We ran r2SCAN on ErCd2 (space group P6/mmm) and found that its bulk modulus is 64 GPa.

When GeRh2Y (space group I4/mmm, No. 139) is calculated with r2SCAN, the volume-specific absorption cross-section σ_abs/V of a small sphere in H₂O (400–700 nm) is 13 μm²/μm³ and the volume-specific absorption cross-section σ_abs/V of a small sphere in H₂O (700–1350 nm) is 4.4 μm²/μm³.

When Ac2Rb3Te6U (space group C2/m, No. 12) is calculated with HSE06, the theoretical Eg^dir is 1.63 eV.

We ran r2SCAN on GaNb5(110) surface (space group Cmmm, No. 65) (half a layer of Ga termination above Nb) and found that its E_surf is 2.31 J m⁻².

When Mg3NP (space group P4/mbm, No. 127) is calculated with r2SCAN, the hydrostatic pressure coefficient of the energy gap is -2.4 meV/GPa, the theoretical ∂Eg/∂(ln V) is 0.24 eV, the theoretical logarithmic volume derivative of the minimum direct bandgap is 0.24 eV and the incompressibility K is 98.8 GPa.

When BaF5Ni (space group P2_12_12_1, No. 19) is calculated with r2SCAN+U shifted to the HSE06 gap, the refractive index n (λ → ∞) is 1.67, the clamped-ion dielectric permittivity ε(∞) is 2.79, the refractive index at 589 nm is 1.72, the zero-frequency electronic birefringence Δn(0) is 0.046, the 589 nm birefringence is 0.065 and the constringence is 17.

We ran r2SCAN on Pt4Cu3Ga (space group P4/mmm) and found that its ρλ figure of merit along the worst transport axis is 15.9 ×10⁻¹⁶ Ω m².

When MnCo2PtN (space group P4/mmm) is calculated with r2SCAN, the E_form is -0.28 eV/atom.

We ran r2SCAN+rVV10 on Ba3BiCl3O3 (space group Pnma, No. 62) and found that its average Bader charge of Ba is 1.59 e, its average Bader charge of Bi is 1.67 e, its average Bader charge of O is -1.33 e and its average Bader charge of Cl is -0.82 e.

When C28H34N4O4 (space group P-1) is calculated with r2SCAN+rVV10, the energy offset between the first and second valence bands is 0.30 eV.

When AsBiSe2Te (space group R3m, No. 160) is calculated with optB86b-vdW, the barrier height for layer gliding is 3.48 meV Å⁻² and the energy barrier for interlayer sliding at the more resistant gap if two exist is 3.48 meV Å⁻².

When CuAu-ordered CuAlSe2 (space group P-4m2) (-0.8% uniaxial strain along [110]) is calculated with LDA (remark: without LO-TO splitting), the highest-frequency Γ mode without LO–TO splitting is 381 cm-1.

When BaCa2Zn2 (space group Cmmm, No. 65) is calculated with PBEsol, the average volume per atom is 31.8 Å^3/atom.

We ran PBEsol on Al3Ru2 (space group I4/mmm, No. 139) ([100], [001] shear strain component = +3.38%) and found that its theoretical band gap Eg is 0.00 eV.

When Ga9Rh2Sr (space group P6/mmm, No. 191) is calculated with r2SCAN, the R(450 nm) is 64 %, the R(550 nm) is 61 %, the R(633 nm) is 65 % and the R(650 nm) is 66 %.

When RaPbBr4 (space group P4/mmm) is calculated with r2SCAN+rVV10, the average volume per atom is 36.3 Å^3/atom.